With r²SCAN, we obtain for TiVMn2 [P4/mmm] a density of 6.45 g cm⁻³.

With r²SCAN, we obtain for Zr2IrZn [Amm2] a CIELAB lightness L* of 79, a CIELAB red-green coordinate a* of 1, a colour coordinate b* of 6 and a metric chroma C*ab of 6.

Calculations on Hf2AlO [P63/mmc] with PBEsol (remark: without LO-TO splitting) yield a highest Γ-point phonon frequency of 473 cm-1.

With r²SCAN, we obtain for Bi2MnPtO8 [Cmmm] an average QTAIM atomic volume of Bi of 14.2 Å3, an average QTAIM atomic volume of Mn of 7.7 Å3, an average QTAIM atomic volume of Pt of 13.4 Å3 and an average QTAIM atomic volume of O of 12.5 Å3.

Calculations on conduction electrons in defect zincblende Si3P4 with r²SCAN + spin-orbit coupling (remark: The undoped crystal's own electrons and holes change the coefficient by 10 μV/K or more up to 10¹⁸ per cm³ at 600 K and up to 10¹⁹ at 900 K, and the second set's often at heavier doping and lower temperature too. Those values hang on the gap, and on giving electrons and holes the same relaxation time. r2SCAN usually makes a gap too narrow. HSE06 gives these bands a gap of 1.02 eV) yield a (S²σ/τ)_max at T = 300 K of 8.8 ×10¹⁰ W/(m K² s), a (S²σ/τ)_max at T = 600 K of 28 ×10¹⁰ W/(m K² s) and a (S²σ/τ)_max at T = 900 K of 62 ×10¹⁰ W/(m K² s).

Calculations on glassy Ge45S55 with r²SCAN+rVV10 (remark: a learned potential made the glass; its conductivities tend to be high) yield a Cahill-Watson-Pohl minimum thermal conductivity at T = 300 K of 0.45 W m-1 K-1, a high-temperature minimum thermal conductivity (Cahill model) of 0.46 W m-1 K-1, a speed of sound (longitudinal) of 3.27 km/s and a shear sound velocity of 1.85 km/s.

Calculations on scheelite SrWO4 [I41/a] with an optimally tuned hybrid (PBE-based) yield a tuned short-range Fock exchange fraction α of 25.3 % and a mean-square spread of the Wannier orbital chosen for optimal tuning of 1.09 Å².

Calculations on ErCo(CN)6 [P63/mmc] with r²SCAN yield an energy offset of the second conduction band from the first of 0.02 eV, a hole mass of 4.4 m0, a hole density-of-states effective mass of 9.2 m0 and a valence band effective density of states Nv at 300 K of 7e+20 per cm³.

With r²SCAN, we obtain for Ni6BP2 [P-62m] a 3d-projected local density of states at the Fermi level per eV per nickel atom of 0.22, a 2p-projected local density of states at the Fermi level per eV per boron atom of 0.090 and a 3p-projected local density of states at the Fermi level per eV per phosphorus atom of 0.19.

Calculations on the (331) surface of half-Heusler LiMgSb [F-43m] with r²SCAN+rVV10 yield a γ_surf of 0.65 J/m^2.

With HSE06, we obtain for Ga4GeSe7 [Pc] a calculated Eg^dir of 2.59 eV and a calculated band-gap energy (incl. SOC) of 2.53 eV.

Calculations on conduction electrons in rocksalt SnS with HSE06 + spin-orbit coupling yield a maximum power factor divided by relaxation time at 900 K with a Seebeck coefficient magnitude of at least 100 μV/K of 57 ×10¹⁰ W/(m K² s).

With r²SCAN, we obtain for the rhombohedral AgBiSe2(10-11) surface (outermost layer a half layer of Bi, subsurface Se) a scalar surface stress ½ Tr f (positive if tensile) of 0.2 N/m.

Calculations on FrV(SO4)2 [P-3] with r²SCAN+U yield a vanadium site moment of 1.58 μB.

Calculations on Rb3MnO3 [P21/c] with r²SCAN+U yield a bulk elastic modulus of 38 GPa.

Calculations on Na4OAt2 [I4/mmm] with r²SCAN+rVV10 yield an average QTAIM atomic volume of Na of 9.7 Å3, an average QTAIM atomic volume of O of 22.4 Å3 and an average QTAIM atomic volume of At of 58.2 Å3.